DFT results

| Compound | Space group | Theory | Direction-averaged linear CTE at 300 K from PBEsol [10⁻⁶/K] | PBEsol mean coefficient of linear thermal expansion (CLTE) between 300 and 1000 K [10⁻⁶/K] | Thermodynamic Gruneisen parameter γ_th from PBEsol at T = 300 K | Isochoric thermal pressure coefficient at 300 K calculated with the PBEsol functional [MPa/K] |
|---|---|---|---|---|---|---|
| MoP2 | P-6m2, hexagonal | PBEsol, quasi-harmonic to first order | 4.4 | 5.1 | 0.86 | 1.83 |